formula	space group	case	method	remark	result
double perovskite Ba$_2$ErRuO$_6$	-	at 300 kelvin	DFT-r2SCAN	-	frequency below which heat is carried (50%) 82 cm-1; frequency below which heat is carried (90%) 178 cm-1
Co3Ge2Sb	P6/mmm	-	DFT-r2SCAN	-	shear modulus 105 GPa; Young's modulus 262 GPa
WNi9In2	P4/mmm	-	DFT-r2SCAN	-	plasma frequency 2.19 eV; rms Fermi velocity 3.21 ×10⁵ m/s; resistivity times mean free path 35.9 ×10⁻¹⁶ Ω m²; lowest plasma frequency 1.57 eV; highest plasma frequency 2.45 eV; resistivity times mean free path along best axis 28.9 ×10⁻¹⁶ Ω m²
Sr4SbAsBr2	P2/m	-	r2SCAN+rVV10 shifted to the HSE06 gap	-	refractive index at long wavelengths 2.39; electronic permittivity 5.71; refractive index at 589 nm 2.86; birefringence at long wavelengths 0.041; birefringence at 589 nm 0.289; onset of direct absorption at 1 per μm 1.74 eV
cubic NaEuAlH$_6$	#216	-	DFT-r2SCAN	-	energy above hull 10 meV/atom; cohesive energy 2.70 eV/atom; density 3.57 g/cm³
amorphous Nb2O5	-	interstitial O, mean over sites	DFT-HSE06	this method missed its lab check; a learned potential made the glass	vertical level above valence band (charge +1 to 0) 3.81 eV; vertical level below conduction band (charge +1 to 0) 0.51 eV; vertical level above valence band (charge 0 to +1) -0.01 eV; vertical level below conduction band (charge 0 to +1) 4.32 eV; vertical level above valence band (charge -1 to -2) 3.41 eV; vertical level below conduction band (charge -1 to -2) 0.91 eV
orthorhombic ordered Zr$_{0.5}$Ti$_{0.5}$Mo$_7$	#65	-	DFT-r2SCAN	-	colour CIELAB (L*) 82; colour CIELAB (a*) 0.00; colour CIELAB (b*) 2; colour CIELAB (C*) 2
orthorhombic Fe$_3$Co	#65	-	DFT-r2SCAN	-	colour CIELAB (L*) 78; colour CIELAB (a*) 1; colour CIELAB (b*) 2; colour CIELAB (C*) 2